## C10H11NO2 (space group P-1)
r²SCAN+rVV10 shifted to the HSE06 gap results
direct-transition absorption onset at α = 1 × 10⁴ cm⁻¹: 3.46 eV
calculated absorption threshold measured from the band-gap energy: 0.00 eV
direct-transition absorption onset at α = 10 × 10⁴ cm⁻¹: 3.55 eV
direct contribution to the absorption coefficient at 589 nm: 0.00 per μm
ideal solar conversion efficiency of a 0.5 micron thick PV cell without phonon-assisted absorption: 1.4 %

## monoclinic C10H7F3N2O2 (space group P21)
r²SCAN+rVV10 shifted to the HSE06 gap results
direct-transition absorption onset at α = 1 × 10⁴ cm⁻¹: 4.08 eV
calculated absorption threshold measured from the band-gap energy: 0.21 eV
direct-transition absorption onset at α = 10 × 10⁴ cm⁻¹: 5.84 eV
direct contribution to the absorption coefficient at 589 nm: 0.00 per μm
ideal solar conversion efficiency of a 0.5 micron thick PV cell without phonon-assisted absorption: 0.0 %

## orthorhombic K3NO4 (space group Pnma)
r²SCAN shifted to the HSE06 gap results
direct-transition absorption onset at α = 1 × 10⁴ cm⁻¹: 6.37 eV
calculated absorption threshold measured from the band-gap energy: 0.74 eV
direct-transition absorption onset at α = 10 × 10⁴ cm⁻¹: 6.98 eV
direct contribution to the absorption coefficient at 589 nm: 0.00 per μm
ideal solar conversion efficiency of a 0.5 micron thick PV cell without phonon-assisted absorption: 0.0 %

## rhombohedral BaGa2Sb2O7 (space group R32)
r²SCAN shifted to the HSE06 gap results
direct-transition absorption onset at α = 1 × 10⁴ cm⁻¹: 4.65 eV
calculated absorption threshold measured from the band-gap energy: 0.27 eV
direct-transition absorption onset at α = 10 × 10⁴ cm⁻¹: 4.66 eV
direct contribution to the absorption coefficient at 589 nm: 0.00 per μm
ideal solar conversion efficiency of a 0.5 micron thick PV cell without phonon-assisted absorption: 0.0 %

## triclinic C13H10Cl2O3S (space group P-1)
r²SCAN+rVV10 shifted to the HSE06 gap results
direct-transition absorption onset at α = 1 × 10⁴ cm⁻¹: 4.69 eV
calculated absorption threshold measured from the band-gap energy: 0.01 eV
direct-transition absorption onset at α = 10 × 10⁴ cm⁻¹: 4.86 eV
direct contribution to the absorption coefficient at 589 nm: 0.00 per μm
ideal solar conversion efficiency of a 0.5 micron thick PV cell without phonon-assisted absorption: 0.0 %

## orthorhombic Ba2OBr2 (space group Ibam)
r²SCAN+rVV10 shifted to the HSE06 gap results
direct-transition absorption onset at α = 1 × 10⁴ cm⁻¹: 5.03 eV
calculated absorption threshold measured from the band-gap energy: 0.61 eV
direct-transition absorption onset at α = 10 × 10⁴ cm⁻¹: 6.05 eV
direct contribution to the absorption coefficient at 589 nm: 0.00 per μm
ideal solar conversion efficiency of a 0.5 micron thick PV cell without phonon-assisted absorption: 0.0 %

## triclinic AuPaCl6 (space group P-1)
r²SCAN+rVV10 shifted to the HSE06 gap results
direct-transition absorption onset at α = 1 × 10⁴ cm⁻¹: 3.24 eV
calculated absorption threshold measured from the band-gap energy: 0.00 eV
direct-transition absorption onset at α = 10 × 10⁴ cm⁻¹: 3.52 eV
direct contribution to the absorption coefficient at 589 nm: 0.00 per μm
ideal solar conversion efficiency of a 0.5 micron thick PV cell without phonon-assisted absorption: 2.5 %

## trigonal Ca10(PO4)6Se (space group P-3)
r²SCAN shifted to the HSE06 gap results
direct-transition absorption onset at α = 1 × 10⁴ cm⁻¹: 5.62 eV
calculated absorption threshold measured from the band-gap energy: 0.65 eV
direct-transition absorption onset at α = 10 × 10⁴ cm⁻¹: 5.73 eV
direct contribution to the absorption coefficient at 589 nm: 0.00 per μm
ideal solar conversion efficiency of a 0.5 micron thick PV cell without phonon-assisted absorption: 0.0 %